Computed values

According to r²SCAN, RhMg2Ca(010) surface (space group Pnma) (top layer Mg, then CaRh) has a half the trace of the surface stress tensor (tensile positive) of 1.1 N/m. At the r2SCAN+rVV10 level, Cu4OI2 (space group C2/m) shows a density ρ of 5.53 g/cm³, an E_hull (compound itself excluded from the hull) of 181 meV per atom and a cohesive energy of 3.34 eV per atom. According to r2SCAN+rVV10, tetragonal Ta2Ni(101)/trigonal Mg3Nb6O11(10-10) has a shortest nearest-neighbour distance across the interface of 1.90 Å and an interfacial dipole of 0.66 eV. According to r²SCAN, V2IrS4 (space group C2/m) has an Ir 5d orbital occupancy per atom of 7.6, a DOS-weighted average of E − EF over occupied Ir 5d states of -3.64 eV, a V 3d orbital occupancy per atom of 3.8, a DOS-weighted average of E − EF over occupied V 3d states of -2.16 eV, a S 3p orbital occupancy per atom of 4.6 and a DOS-weighted average of E − EF over occupied S 3p states of -4.61 eV.